DFT-r2SCAN predicts that Sr₃Sb₂P [P6̄2m, no. 189] has a unit cell volume (12 atoms) of 414.4 Å³ and a volume per atom of 34.53 Å³.
DFT-PBEsol gives VN [I4₁md, no. 109] a cell volume of 66.67 Å³, a number of atoms in the cell of 8 and a volume per atom of 8.333 Å³.
vdW-DF3-opt2 gives Ni₃Sb [I4/mmm, no. 139] a unit cell volume of 101.6 Å³ and a number of atoms in the cell of 8.
DFT-r2SCAN gives EuGdAl₃O₇ [P2₁, no. 4] a volume of the unit cell of 312.2 Å³, a number of atoms in the cell of 24 and a volume per atom of 13.01 Å³.
DFT-r2SCAN gives Rb₂LiSbF₆ [Fm3̄m, no. 225] a unit cell volume of 630.8 Å³ and a number of atoms in the cell of 40.
r2SCAN+rVV10 predicts that monoclinic Na₃ScF₆ has a unit-cell volume of 253.0 Å³ and a number of formula units Z of 2.
r2SCAN+U gives MgNi₇Ge₁₂O₃₂ [Cm, no. 8] a unit cell volume (104 atoms) of 1065 Å³.
optB88-vdW gives PbSnTe2 [R3m] a conventional cell volume (hexagonal axes, 12 atoms) of 422.4 Å³.